Computed values

At the BLYP level, AgGa3As2Te2 [P-4m2] shows an elastic constant C44 of 24.52 GPa, a Poisson's ratio (Hill) of 0.275, an aggregate compressional wave velocity VP of 3.635 km s⁻¹, a vt (polycrystal) of 2.025 km s⁻¹ and a Debye characteristic temperature from elastic data of 217.3 K. According to SevenNet-0 (machine-learned potential), Co₂AlSi [P4/mmm, No. 123] has an elastic constant C44 of 103.2 GPa, a Poisson's ratio (Hill) of 0.326, an aggregate compressional wave velocity VP of 6.213 km s⁻¹, a vt (polycrystal) of 3.160 km s⁻¹ and a Debye characteristic temperature from elastic data of 470.8 K. At the SevenNet-l3i5 (machine-learned potential) level, BaRhCoSn₂ [P4/nmm, No. 129] shows an elastic constant C44 of 20.14 GPa, a Poisson's ratio (Hill) of 0.392, an aggregate compressional wave velocity VP of 3.669 km s⁻¹, a vt (polycrystal) of 1.548 km s⁻¹ and a Debye characteristic temperature from elastic data of 183.9 K. According to MACE-MPA-0+D3(BJ) (machine-learned potential), Hg2Zn4S3Se3 [P3m1] has an elastic constant C44 of 16.33 GPa, a Poisson's ratio (Hill) of 0.352, an aggregate compressional wave velocity VP of 3.914 km s⁻¹, a vt (polycrystal) of 1.869 km s⁻¹ and a Debye characteristic temperature from elastic data of 219.4 K. At the PET-MAD-S 1.6 (machine-learned potential) level, Sc₂Ti₂BiSb [I4mm, No. 107] shows an elastic constant C44 of 31.18 GPa, a Poisson's ratio (Hill) of 0.297, an aggregate compressional wave velocity VP of 4.211 km s⁻¹, a vt (polycrystal) of 2.264 km s⁻¹ and a Debye characteristic temperature from elastic data of 269.6 K. At the PBEsol level, NbGaF₆ [Fm3̄m, No. 225] shows an elastic constant C44 of 0.90 GPa and a Poisson's ratio (Hill) of 0.403. At the PET-MAD-S 1.6 (machine-learned potential) level, SrMg2PbGe [I4mm] shows an elastic constant C44 of 23.96 GPa, a Poisson's ratio (Hill) of 0.235, an aggregate compressional wave velocity VP of 3.800 km s⁻¹, a vt (polycrystal) of 2.235 km s⁻¹ and a Debye characteristic temperature from elastic data of 247.8 K. According to EAM (force field), Ti4PtAl5 [P4/mmm] (remark: doubtful: it relaxed to a cell whose proportions differ from the given one's by over 8%) has an elastic constant C44 of 31.83 GPa, a Poisson's ratio (Hill) of 0.354, an aggregate compressional wave velocity VP of 4.894 km s⁻¹, a vt (polycrystal) of 2.328 km s⁻¹ and a Debye characteristic temperature from elastic data of 304.0 K. According to PET-OMat-S (machine-learned potential), ZnGa2SnAs4 [I-42m] has an elastic constant C44 of 40.32 GPa, a Poisson's ratio (Hill) of 0.260, an aggregate compressional wave velocity VP of 4.334 km s⁻¹, a vt (polycrystal) of 2.470 km s⁻¹ and a Debye characteristic temperature from elastic data of 279.2 K. At the rev-vdW-DF2 level, LaYInCd [F-43m] shows an elastic constant C44 of 39.61 GPa, a Poisson's ratio (Hill) of 0.303, an aggregate compressional wave velocity VP of 3.633 km s⁻¹, a vt (polycrystal) of 1.933 km s⁻¹ and a Debye characteristic temperature from elastic data of 210.6 K. According to PET-OMAD-S (machine-learned potential), Ga₄AlBN₆ [R3, No. 146] has an elastic constant C44 of 109.9 GPa, a Poisson's ratio (Hill) of 0.252, an empirically estimated Vickers hardness of 18.44 GPa, an aggregate compressional wave velocity VP of 8.216 km s⁻¹, a vt (polycrystal) of 4.731 km s⁻¹ and a Debye characteristic temperature from elastic data of 722.0 K. According to PET-OMat-S (machine-learned potential), IrCoGe [P4/nmm, No. 129] has an elastic constant C44 of 3.27 GPa, a highest phonon frequency at q = 0 for the cell used in the calculation of 286.9 1/cm and a Poisson's ratio (Hill) of 0.435. At the PET-OMat-S (machine-learned potential) level, Ni₅Au [P4/mmm, No. 123] shows an elastic constant C44 of 97.33 GPa, a Poisson's ratio (Hill) of 0.348, an aggregate compressional wave velocity VP of 4.898 km s⁻¹, a vt (polycrystal) of 2.364 km s⁻¹ and a Debye characteristic temperature from elastic data of 345.2 K. According to PET-OMat-S (machine-learned potential), IrRh₂Ga₃ [P4/mmm, No. 123] has an elastic constant C44 of 69.11 GPa, a Poisson's ratio (Hill) of 0.362, an aggregate compressional wave velocity VP of 4.701 km s⁻¹, a vt (polycrystal) of 2.185 km s⁻¹ and a Debye characteristic temperature from elastic data of 303.1 K. According to PBEsol, TaNbNiAl [F4̄3m, No. 216] has an elastic constant C44 of 26.34 GPa, a Poisson's ratio (Hill) of 0.433, an aggregate compressional wave velocity VP of 4.507 km s⁻¹, a vt (polycrystal) of 1.549 km s⁻¹ and a Debye characteristic temperature from elastic data of 211.8 K. At the PET-OMat-S (machine-learned potential) level, HfCuIn [P6₃mc, No. 186] shows an elastic constant C44 of 69.61 GPa, a Poisson's ratio (Hill) of 0.274, an aggregate compressional wave velocity VP of 4.106 km s⁻¹, a vt (polycrystal) of 2.289 km s⁻¹ and a Debye characteristic temperature from elastic data of 285.6 K.